{"compound": "Ga2 O4 Sr1", "space_group": "P2_1/c, #14", "system": "Mg_Ga, atomic position 4e: 0.3, 0.59, 0.89", "method": "r2SCAN with HSE06 band edges", "remark": "further charges may be stable", "transition level above valence band (0/-1) [eV]": 1.47, "transition level below conduction band (0/-1) [eV]": 3.46}
{"compound": "Mg3 Se1 Te2", "space_group": "Cc, #9", "system": "Li_Mg, site at 0 0.07 0, multiplicity 4, Wyckoff letter a", "method": "DD-RSH-CAM", "remark": "further charges may be stable", "transition level above valence band (0/-1) [eV]": 0.86, "transition level below conduction band (0/-1) [eV]": 3.06}
{"compound": "Ag3 Ge3 P6 Sn2", "space_group": "I-43m, #217", "system": "Se_P", "method": "r2SCAN with HSE06 band edges", "remark": "further charges may be stable", "transition level above valence band (+1/-1) [eV]": 0.44, "transition level below conduction band (+1/-1) [eV]": 0.06}
{"compound": "As1 S2", "space_group": "P2_1, #4", "system": "Se_S, site at 0.4 0.82 0.25, multiplicity 2, Wyckoff letter a", "method": "DD-RSH-CAM", "transition level above valence band (0/-2) [eV]": 2.05, "transition level below conduction band (0/-2) [eV]": 0.23}
{"compound": "Cd1 Mg5 O6", "space_group": "C2/m, #12", "system": "H_i", "method": "HSE06 hybrid DFT", "transition level above valence band (+1/-1) [eV]": 3.97, "transition level below conduction band (+1/-1) [eV]": 0.59}
{"compound": "Ca4 F2 O7 Si2", "space_group": "P2_1/c, #14", "system": "P_Si, atomic position 4e: 0.35, 0.69, 0.88", "method": "HSE06 hybrid DFT", "transition level above valence band (+1/-1) [eV]": 5.10, "transition level below conduction band (+1/-1) [eV]": 1.35}
{"compound": "Ge1 Si7", "space_group": "P-43m, #215", "system": "H_i", "method": "r2SCAN with HSE06 band edges", "transition level above valence band (+1/-1) [eV]": 0.67, "transition level below conduction band (+1/-1) [eV]": 0.29}
{"compound": "Hf2 Pt4 Sb4 Zr1", "space_group": "I-42m, #121", "system": "O_Sb, 4c position, (x, y, z) = (0, 0.5, 0)", "method": "r2SCAN with HSE06 band edges", "remark": "further charges may be stable", "transition level above valence band (0/-1) [eV]": 0.68, "transition level below conduction band (0/-1) [eV]": 0.79, "transition level above valence band (-1/-2) [eV]": 1.11, "transition level below conduction band (-1/-2) [eV]": 0.35}
{"compound": "B2 Ca1 Ge1 O6", "space_group": "R-3, #148", "system": "F_O", "method": "r2SCAN with HSE06 band edges", "transition level above valence band (+1/-1) [eV]": 4.82, "transition level below conduction band (+1/-1) [eV]": 1.88}
{"compound": "Bi4 In2 S9", "space_group": "P-3c1, #165", "system": "N_S, 12g site at (0.03, 0.35, 0.91)", "method": "r2SCAN+rVV10 with HSE06 band edges", "transition level above valence band (+1/-1) [eV]": 0.11, "transition level below conduction band (+1/-1) [eV]": 1.15}
{"compound": "In2 Se3 Te1 Zn1", "space_group": "P1, #1", "system": "In_Zn", "method": "r2SCAN+rVV10 with HSE06 band edges", "transition level above valence band (+1/0) [eV]": 1.64, "transition level below conduction band (+1/0) [eV]": 0.02}
{"compound": "Cu2 Ga1 In1 Se2 Te2", "space_group": "C2, #5", "system": "N_Se", "method": "HSE06 hybrid DFT", "transition level above valence band (0/-1) [eV]": 0.03, "transition level below conduction band (0/-1) [eV]": 0.94}
{"compound": "Al2 C1 S1", "space_group": "I-42d, #122", "system": "H_i", "method": "r2SCAN with HSE06 band edges", "transition level above valence band (+1/-1) [eV]": 2.10, "transition level below conduction band (+1/-1) [eV]": 0.42}
{"compound": "Ba1 O5 Ti2", "space_group": "Pnma, #62", "system": "K_Ba", "method": "DD-RSH-CAM", "transition level above valence band (0/-1) [eV]": 2.07, "transition level below conduction band (0/-1) [eV]": 3.96}
{"compound": "Bi2WO4(TeO3)2", "space_group": "C2/c", "system": "Er on Bi's site", "method": "r2SCAN+rVV10 with HSE06 band edges", "remark": "4f levels left out", "transition level above valence band (+1/0) [eV]": 0.32, "transition level below conduction band (+1/0) [eV]": 3.59}
{"compound": "4H-SiC", "space_group": "P63mc", "system": "Ba on C's site, site 2b at 1/3 2/3 0.44", "method": "r2SCAN with HSE06 band edges", "remark": "further charges may be stable", "transition level above valence band (+4/+3) [eV]": 0.60, "transition level below conduction band (+4/+3) [eV]": 2.54, "transition level above valence band (+3/+2) [eV]": 1.06, "transition level below conduction band (+3/+2) [eV]": 2.08, "transition level above valence band (+2/+1) [eV]": 1.95, "transition level below conduction band (+2/+1) [eV]": 1.20}
{"compound": "Ga1 O6 Sc3", "space_group": "R-3, #148", "system": "H_i", "method": "r2SCAN with HSE06 band edges", "transition level above valence band (+1/-1) [eV]": 4.00, "transition level below conduction band (+1/-1) [eV]": 2.26}
{"compound": "B4 Mo1 Y1", "space_group": "Pbam, #55", "system": "V_Mo", "method": "r2SCAN with HSE06 band edges", "remark": "further charges may be stable", "transition level above valence band (-1/-2) [eV]": 0.11, "transition level below conduction band (-1/-2) [eV]": 0.42}
{"compound": "In1 O3 Sc1", "space_group": "R-3, #148", "system": "O_i", "method": "HSE06 hybrid DFT", "transition level above valence band (+2/+1) [eV]": 0.20, "transition level below conduction band (+2/+1) [eV]": 4.68, "transition level above valence band (+1/0) [eV]": 0.73, "transition level below conduction band (+1/0) [eV]": 4.15, "transition level above valence band (0/-2) [eV]": 3.17, "transition level below conduction band (0/-2) [eV]": 1.70}
{"compound": "beta-Ga2O3", "space_group": "C2/m", "system": "interstitial O next to interstitial O", "method": "r2SCAN meta-GGA", "remark": "O_i–O_i(-4) may not be converged", "transition level above valence band (-2/-4) [eV]": 2.92}
{"compound": "TlRe3Se4Cl2", "space_group": "P-1", "system": "Se vacancy, site 2i at 0.46 0.86 0.9", "method": "DD-RSH-CAM", "transition level above valence band (+2/+1) [eV]": 0.10, "transition level below conduction band (+2/+1) [eV]": 2.33, "transition level above valence band (+1/0) [eV]": 0.69, "transition level below conduction band (+1/0) [eV]": 1.74}
{"compound": "S3 Sn1 Zr1", "space_group": "Pnma, #62", "system": "F_S, 4c position, (x, y, z) = (0.17, 0.25, 0.49)", "method": "HSE06 hybrid DFT", "transition level above valence band (+1/0) [eV]": 1.50, "transition level below conduction band (+1/0) [eV]": 0.02}
{"compound": "HgCdTe2", "space_group": "P-4m2", "system": "Te vacancy", "method": "DD-RSH-CAM", "remark": "further charges may be stable", "transition level above valence band (+2/0) [eV]": 0.64, "transition level below conduction band (+2/0) [eV]": 0.32}
{"compound": "Ba3Sn2O7", "space_group": "I4/mmm", "system": "Cl on O's site, site 4e at 0 0 0.31", "method": "r2SCAN with HSE06 band edges", "remark": "further charges may be stable", "transition level above valence band (+1/0) [eV]": 3.52, "transition level below conduction band (+1/0) [eV]": 0.02}